Computed values

- orthorhombic Pd2Cu in Immm, #71: r²SCAN net moment 0.00 μB/formula unit